With HSE06, we obtain for Cu₂InGaS₄ in No. 121 a calculated bandgap of 1.43 eV.

Calculations on α-SnO in No. 129 with r²SCAN+rVV10 yield a modulus of rigidity (G) of 29.8 GPa, an elastic modulus of 73.6 GPa, a Poisson ratio (ν) of 0.23, a crystallographic density D_x of 6.52 g cm⁻³, a bulk modulus of 34.7 GPa and a universal elastic anisotropy (A_U) of 6.3. When it is measured, the density is 6.45 g/cm³ (tetragonal, 298 K) and the bulk modulus is 35 GPa.

With r2SCAN, we obtain for Ti₂CrCoPt₂Al₂ in No. 115 a saturation magnetisation μ_0M_s of 0.10 T and a P(E_F) of 99 %.

Calculations on NaCuMnTe2 in P3m1 with HSE06 yield a calculated bandgap of 1.81 eV.

With r2SCAN, we obtain for HfNb₃Ga₂C₂ in No. 156 a density of states at the Fermi energy including spin-orbit interaction of 0.35 per eV per atom.

Calculations on Sr₂MgPt₃Zn₄ in No. 115 with r2SCAN yield a formation energy of -0.65 eV per atom.

With r2SCAN, we obtain for BaMg₂Ge₂ in No. 139 a highest phonon energy ħω_max of 34 meV.

Calculations on AgAlGeSe₄ in No. 82 (300 K) with r²SCAN+rVV10 yield an upper cut-off frequency enclosing 50% of the integrated spectral thermal conductivity κ(ω) for 100 nm grains of 36 cm-1 and an upper cut-off frequency enclosing 90% of the integrated spectral thermal conductivity κ(ω) for 100 nm grains of 89 cm-1.

Calculations on NaLiAs₂S₄ in No. 1 with TASK yield a calculated E_g,dir^TASK − E_g,fund^TASK of 0.04 eV.

Calculations on P42/mnm CoF2(100) on P63/m Si3N4(10-10) with r²SCAN+rVV10 yield an interface separation energy of 2.29 J/m2, a minimum atom–atom distance between film and substrate of 1.57 Å and an interfacial dipole energy of 0.814 eV.

Calculations on Cu₄Ni₂Sn₃Sb₃ in No. 155 (+1% biaxial strain parallel to (112̄0)) with HISS yield a calculated bandgap of 0.00 eV.

With r2SCAN, we obtain for ZrTi₂Ni₂Pd₂As₄ in No. 6 a single-crystal elastic constant C46 of -1.8 GPa.